First-principles data

DFT-PBE predicts that ZrTiSi2 in Pmn21 has a unit cell volume (8 atoms) of 130.8 Å³ and a volume per atom of 16.35 Å³.

DFT-PBEsol predicts that MgSe3TeZn3 in Amm2 has a unit cell volume of 395.5 Å³ and a number of formula units Z of 2.

PET-OMAD-S (machine-learned potential) gives Cu2S (cuprous sulfide) in Pn-3m a unit cell volume (6 atoms) of 115.7 Å³.

DFT-r2SCAN gives MgSi10B2O24 in Cm a unit cell volume of 1373 Å³ and a number of atoms in the cell of 74.

DFT-r2SCAN gives B2 AlIr in Pm-3m a unit cell volume (Z = 1) of 26.81 Å³.

MACE-MPA-0 (machine-learned potential) predicts that GeHfO8Sn2 in Immm has a unit cell volume of 286.4 Å³ and a number of atoms in the cell of 24.

rVV10 gives AgPd2Sb in Fm-3m a unit cell volume of 287.3 Å³ and a number of atoms in the cell of 16.

DFT-r2SCAN gives Ca2IrLa in Pnma a unit cell volume of 492.3 Å³, a number of formula units Z of 4 and a volume per atom of 30.77 Å³.

DFT-r2SCAN gives Cr2InTi in P4mm a unit cell volume of 770.4 Å³, a number of formula units Z of 12 and a volume per atom of 16.05 Å³.

DFT-r2SCAN gives CrAs2 (chromium diarsenide) in Pnn2 a unit cell volume (6 atoms) of 106.4 Å³.

PET-OMat-S (machine-learned potential) gives MgP2Sn in Ima2 a unit cell volume (16 atoms) of 351.6 Å³.

DFT (LDA) predicts that Al (aluminum) in P6/mmm has a unit cell volume of 49.32 Å³ and a number of atoms in the cell of 3.

r2SCAN+U predicts that MnGaSbO6 in P42nm has a unit cell volume (Z = 2) of 184.5 Å³.

DFT-r2SCAN predicts that SrBi in Cmcm has a unit cell volume of 298.0 Å³ and a number of atoms in the cell of 8.

DFT-PBE gives NaMnFeH7 in R3m a unit cell volume (hexagonal axes, Z = 3) of 282.0 Å³.

r2SCAN+rVV10 gives CaCuLuTe3 in P21/m a unit cell volume of 337.7 Å³ and a number of formula units Z of 2.